monoclinic Bi6TiO8(PO4)2 in C2 by r2SCAN with independent particles and HSE06's gap, at 589 nm => birefringence at 589 nm (if below the direct band gap) 0.063, refractive index n at 589 nm (below the direct band gap) 2.18